Calculated properties

Ru₃MoSi₂ (#123) was studied in r²SCAN, where its elastic stiffness constant C11 equals 543 GPa, its elastic stiffness constant C12 equals 139 GPa, its elastic stiffness constant C13 equals 195 GPa, its elastic stiffness constant C33 equals 475 GPa, its elastic stiffness constant C44 equals 121 GPa and its elastic stiffness constant C66 equals 124 GPa.
ScB2 on AlN(0001) was studied in r²SCAN, where its interfacial energy σ equals 1.60 J m⁻².
Within LDA, Be₃HgS₂Se₂ (#25) ((001) in-plane biaxial strain of -1.6%) is found to have a calculated band-gap energy of 1.35 eV.
Fm-3m LaH2(111) on Fm-3m SrF2(111) was studied in r2SCAN+rVV10 (remark: this method failed a lab check: work of separation), where its interface separation energy equals 1.09 J m⁻².
Within r²SCAN, Ru₆Th₂C₅ (#127) is found to have an avg. Bader charge (Th) of 2.04 e, an avg. Bader charge (Ru) of 0.02 e and an avg. Bader charge (C) of -0.84 e.
In₃YLa₂Se₆ (#12) was studied in HSE, where its calculated minimum direct band gap equals 1.880 eV and its hole effective mass m_h* harmonically averaged over directions equals 0.248 m₀.
NiSe₂ (#164) was studied in r2SCAN+rVV10, where its energy width ΔE of the hyperbolic window equals 0.00 eV and its interband ε_2 averaged over 800–2500 nm equals 35.
W₄Ti₃Si₄N₁₃ (#164) was studied in r²SCAN, where its D_calc equals 7.91 g/cc, its crystal binding energy relative to isolated atoms equals 6.42 eV atom⁻¹ and its DOS(E_F) equals 0.15 per eV per atom.
Within GGA-PBEsol, TiFeCoIn (F-43m) is found to have an elastic constant C44 of 100.4 GPa, a VRH Poisson's ratio of 0.286, a polycrystalline longitudinal sound velocity of 6.037 km s⁻¹, a S-wave velocity of the polycrystalline material of 3.303 km s⁻¹ and a Debye temperature Θ_D from the average sound velocity of 462.8 K.
the SnO₂ (100)/Pb (111) interface was studied in r2SCAN+rVV10 with HSE06 band edges, where its Schottky barrier height for electrons equals -0.77 eV.
TaFePb₂O₆ (#123) ((110) in-plane biaxial strain of -1.2%) was studied in PBEsol+DMFT (remark: not the ground state), where its largest persistent d-electron local moment in the paramagnet equals 4.645 Bohr magnetons and its largest instantaneous d-shell moment m_inst equals 4.677 Bohr magnetons.
Within HSE, N on O's site next to Y on La's site in hexagonal La2O3 (P-3m1) (remark: the host may rearrange around N_O–Y_La(+5); N_O–Y_La(+5) may not be converged; the host may rearrange around N_O(+7); N_O(+7) may not be converged) is found to have an E_bind for Fermi level at the host's own trapped hole's level (isolated defects minus complex) of -0.12 eV.
Within r²SCAN, Tl₄LiF₅ (#87) is found to have a hole effective mass in the ab plane of 1.4 m₀ and an effective mass of holes in the c direction of 0.97 m₀.
Within r²SCAN, Pd3Sb (Pm-3m) (on the lattice of Ni3Sb) is found to have an elastic constant C44 of 176.1 GPa, a VRH Poisson's ratio of 0.387, a polycrystalline longitudinal sound velocity of 7.069 km s⁻¹, a S-wave velocity of the polycrystalline material of 3.030 km s⁻¹ and a Debye temperature Θ_D from the average sound velocity of 438.1 K.
Within r²SCAN, Zn₃Ni₆Cr (#11) is found to have a net magnetization of 0.00 μB/atom.
Within r2SCAN+rVV10 with HSE06 band edges, monolayer SnS₂ on a V (110) electrode (remark: the sheet didn't stay whole; this method failed a lab check: a barrier's change between two contacts, against spectra) is found to have a Schottky barrier height for electrons of 1.16 eV and a Schottky barrier height for holes of 1.30 eV.
Ba3Sr2CaO6 (C2/m) was studied in r²SCAN, where its Ba-projected ⟨ω_ph⟩ equals 100 cm-1, its Sr-projected ⟨ω_ph⟩ equals 136 cm-1, its Ca-projected ⟨ω_ph⟩ equals 187 cm-1 and its O-projected ⟨ω_ph⟩ equals 266 cm-1.
Within r2SCAN and r2SCAN+rVV10, Cd₄TeSeS₂ (#121) is found to have a total (electronic + ionic) dielectric constant of 9.8.
Within GGA-PBEsol, InCoRh₂ (#139) is found to have an elastic constant C12 of 166.4 GPa, an elastic constant C13 of 193.2 GPa, an elastic constant C33 of 238.2 GPa, an elastic constant C44 of 96.72 GPa, a maximum atom-resolved spin moment of 1.906 Bohr magnetons and a VRH Poisson's ratio of 0.381.
Within r2SCAN+U, Ac4MgCr3O12 (P-1) is found to have a calculated band gap with SOC of 0.16 eV.
BiLuO₄ (#13) was studied in r²SCAN (remark: without LO-TO splitting), where its highest-frequency Γ mode without LO–TO splitting equals 653 cm-1.
Within r2SCAN+rVV10, a (011̄8) slab of PdBiY₄Se₃ (#160) is found to have a surface energy of 0.78 J m⁻².
Within r²SCAN, SrPd2Ag2Al (Cmmm) is found to have a ħω_p (intraband, unscreened) of 5.66 eV, a smallest principal value of unscreened ħω_p of 4.55 eV, a quasi-static Q_LSPR (−ε_1/ε_2) at 633 nm of 0.56, an opaque-surface solar absorptance α_sol of 33 %, a VLT (10 nm film) of 36 % and an energy width ΔE of the hyperbolic window of 0.00 eV.
C12H16N2 (P21/c) was studied in HSE, where its calculated band-gap energy equals 6.98 eV.
monolayer WTe₂ stacked on monolayer PbI₂ was studied in r2SCAN+rVV10, where its interlayer adhesion energy equals 11.65 meV/Å² and its interlayer spacing equals 3.872 angstrom.
In₆N₄PAs (#156) was studied in GGA-PBEsol (remark: without LO-TO splitting), where its highest-frequency Γ mode without LO–TO splitting equals 534 cm-1.
Within r2SCAN+rVV10, Pt(SO4)2 (P21/c) is found to have a volume magnetization μ_0M of 0.081 T.
Within r2SCAN+rVV10, Ba2AuSe (Pmmn) is found to have a DOS at the Fermi level (SOC included) of 0.52 per eV per atom.
Ag3In (P63/mmc) was studied in r²SCAN, where its interband contribution to ε_2 at 3 eV equals 5.5 and its interband contribution to ε_2 at 5 eV equals 3.4.
The (001) surface of CaIrGaAl (C2/m) (7.1 Å film) was studied in HSE (remark: doubtful), where its work function equals 3.90 eV.
Within HSE, the Y-Y pair (Y_Ca–Y_Ca) in CaF₂ (#225) is found to have an E_bind for Fermi level at the host's own trapped hole's level (isolated defects minus complex) of -0.50 eV and an E_bind for E_F = E_v + E_g/2 (isolated defects minus complex) of -0.50 eV.
alpha-MnAs (P63/mmc) was studied in r²SCAN, where its site-resolved spin magnetic moment of Mn equals 3.73 Bohr magnetons and its site-resolved spin magnetic moment of As equals 0.17 Bohr magnetons. Measurements on it find an ordered moment of 3.4 μB (NiAs type, for Mn) and an ordered moment of 0.23 μB (NiAs type, for As, antiparallel to Mn moment, ferromagnetic state, neutron diffraction).